1. Ga2SnTe (space group I-42d): r²SCAN unit cell volume 480.2 Å³, number of atoms in the cell 16
2. lutetium(III) fluoride (LuF3) (space group Pm-3m): PBEsol unit cell volume 76.97 Å³, number of formula units Z 1
3. GeTi2SiSb2 (space group P-4m2): r²SCAN unit cell volume (6 atoms) 110.1 Å³
4. V2CO (space group P63/mmc): r²SCAN unit cell volume 73.08 Å³, number of atoms in the cell 8, volume per atom 9.135 Å³
5. ammonium fluosilicate ((NH4)2SiF6) (space group I4/m): rev-vdW-DF2 unit cell volume 285.9 Å³, number of formula units Z 2, volume per atom 8.410 Å³
6. zinc metasilicate (ZnSiO3) (space group Ibam): PET-OMat-S (machine-learned potential) (remark: doubtful: a label or description may not fit the structure that was computed) unit cell volume 576.6 Å³, number of formula units Z 8
7. Sr2AuSb (space group Fm-3m): r2SCANh unit cell volume 490.7 Å³, number of formula units Z 4
8. Cd2SeS (space group Pmc21): r2SCAN+rVV10 unit cell volume 213.4 Å³, number of formula units Z 2, volume per atom 26.68 Å³
9. Rb3Ag2PuCl9 (space group C2/m): r2SCAN+rVV10 unit cell volume 867.3 Å³, number of atoms in the cell 30
10. Ga6P2AsSb3 (space group P3m1): r²SCAN unit cell volume 298.6 Å³, number of atoms in the cell 12
11. CeOs4P12 (space group Im-3): r²SCAN unit cell volume 529.4 Å³, number of atoms in the cell 34
12. GeTiO4 (space group P63mc): SevenNet-0 (machine-learned potential) unit cell volume (Z = 2) 277.2 Å³, volume per atom 23.10 Å³
13. WTeO6 (space group Pmm2): PET-MAD-S 1.6 (machine-learned potential) unit cell volume 109.5 Å³, number of formula units Z 1
14. CuFeTaO4F2 (space group Pna21): r2SCAN+U unit cell volume (36 atoms) 404.3 Å³
15. CdZn3O4 (space group P3m1): SevenNet-l3i5 (machine-learned potential) unit cell volume 215.6 Å³, number of atoms in the cell 16
16. lutetium orthotantalate (LuTaO4) (space group Pnc2): HSE06 unit cell volume (12 atoms) 150.2 Å³
17. Ca2Cd5 (space group Ibam): r²SCAN unit cell volume 705.0 Å³, number of formula units Z 4
18. Mg8Pt4Pd2ZnCu (space group P2/m): PBEsol unit cell volume 248.3 Å³, number of atoms in the cell 16
19. YHF2 (space group P4/mmm): SevenNet-l3i5 (machine-learned potential) unit cell volume 82.22 Å³, number of atoms in the cell 4
20. Ga4Al3Sb7 (space group R3m): PBEsol unit cell volume (hexagonal axes, Z = 3) 1210 Å³
21. Y4Mg3Ru2 (space group P2/m): r²SCAN unit cell volume 225.5 Å³, number of atoms in the cell 9, volume per atom 25.05 Å³
22. Sn2FeNbO6 (space group Amm2): PET-OMat-S (machine-learned potential) unit cell volume (Z = 2) 278.2 Å³
23. MnVP2 (space group Pmn21): PBEsol unit cell volume 96.13 Å³, number of formula units Z 2
24. Hf2AlC (space group R3m): SevenNet-0 (machine-learned potential) unit cell volume (hexagonal axes, 12 atoms) 202.2 Å³
25. CoZn (space group P4/mmm): vdW-DF-cx unit cell volume 23.30 Å³, number of atoms in the cell 2, volume per atom 11.65 Å³
26. Pd5Te (space group C2/m): r²SCAN unit cell volume 389.5 Å³, number of atoms in the cell 24, volume per atom 16.23 Å³
27. Li7Ag2 (space group P-31m): MACE-MPA-0 (machine-learned potential) unit cell volume 159.8 Å³, number of formula units Z 1
28. CsCl-type lithium auride (space group Pm-3m): r²SCAN unit cell volume 29.60 Å³, number of formula units Z 1, volume per atom 14.80 Å³
29. Ba2Sr2MoRuO8 (space group Amm2): SevenNet-l3i5 (machine-learned potential) unit cell volume 430.4 Å³, number of formula units Z 2
30. Cu2ZnGa (space group Pnma): r²SCAN unit cell volume 204.8 Å³, number of formula units Z 4, volume per atom 12.80 Å³
31. ordered In0.2Al0.8P (space group R3m): PBEsol unit cell volume (hexagonal axes) 641.7 Å³, number of atoms in the cell 30
32. TlAlZr2O6 (space group Amm2): PBEsol unit cell volume 355.2 Å³, number of atoms in the cell 20